Simulation summary

crystal	space group	system	theory	remark	result
CaLa$_{5}$Te$_{6}$	C2/m	(131) face, outermost layer CaLa$_{5}$Te$_{6}$, subsurface CaLa$_{5}$Te$_{6}$	r2SCAN+rVV10	-	displacement of surface lanthanum atoms away from the middle of the slab -0.23 Å; displacement of surface calcium atoms away from the middle of the slab -0.14 Å
Zn$_{3}$ScAlO$_{6}$	R3m	-	r2SCAN meta-GGA	-	largest linear electro-optic coefficient 0.55 pm/V; largest EO figure of merit n³r 4.14 pm/V; max. EO figure of merit n³r/ε$_{r}$ (ε$_{r}$ parallel to the field) 0.37 pm/V
Fe$_{2}$ScSnO$_{6}$	P1	-	r2SCAN+U	-	V$_{zz}$ at the Sc nucleus -1.21 ×10²¹ V/m²; Sc-site field-gradient asymmetry parameter 0.46; magnitude of the Sc quadrupole coupling constant 6.44 MHz; max. NQR freq. (Sc) 1.35 MHz; V$_{zz}$ at the Sn nucleus 3.75 ×10²¹ V/m²; Sn-site field-gradient asymmetry parameter 0.31
pyrochlore Ca$_{2}$Ir$_{2}$O$_{7}$	-	-	r2SCAN meta-GGA	-	crystallographic density D$_{x}$ 7.24 g cm⁻³
Fe$_{2}$NbAl	P4/mmm	-	r2SCAN meta-GGA	-	reflectance at 450 nm 56 %; reflectance at 550 nm 57 %; reflectance at 633 nm 59 %; reflectance at 650 nm 59 %
Zn$_{6}$Ga$_{12}$Sn	R$\bar{3}$m	-	r2SCAN meta-GGA	-	computed E$_{g}$ (with SOC) 0.00 eV
TiAgAu$_{4}$	Pmmm	-	r2SCAN + spin-orbit coupling	-	spin-only saturation magnetization μ₀M_s 0.11 T
Rb$_{2}$ReF$_{6}$	P$\bar{3}$m1	-	r2SCAN meta-GGA	-	⟨q$_{Bader}$⟩(Rb) 0.93 e; ⟨q$_{Bader}$⟩(Re) 2.51 e; ⟨q$_{Bader}$⟩(F) -0.73 e
Zr$_{5}$CuSn$_{3}$	P6$_{3}$/mcm	-	r2SCAN meta-GGA	-	E$_{form}$ -0.6 eV/atom
Hf$_{3}$Si$_{2}$ contact to c-BN(110)	-	-	r2SCAN with HSE06 band edges	this method failed its lab check	n-type SBH 2.86 eV; p-type SBH 2.93 eV
CZTS	I$\bar{4}$2m	-	r2SCAN + spin-orbit coupling	The undoped crystal's own electrons and holes change the coefficient by 10 μV/K or more up to 10¹⁹ per cm³ at 600 K and up to 10²⁰ at 900 K, and the second set's often at heavier doping and lower temperature too. Those values, of which some even have their sign reversed, hang on the gap, and on giving electrons and holes the same relaxation time. r2SCAN usually makes a gap too narrow. HSE06 gives these bands a gap of 1.16 eV	undoped Seebeck coefficient α at 300 K (scattering rate ∝ DOS) -522 uV/K; undoped Seebeck coefficient α at 600 K (scattering rate ∝ DOS) -247 uV/K; undoped Seebeck coefficient α at 900 K (scattering rate ∝ DOS) -160 uV/K
Pt$_{5}$Al$_{3}$	Pbam	Tl atom occupying an Al lattice site ($\mathrm{Tl_{Al}}$) (next to 2 Al and 10 Pt), 1 out of 12	AM05	doubtful: it includes the strain energy of another functional's geometry	substitution energy 2.8 eV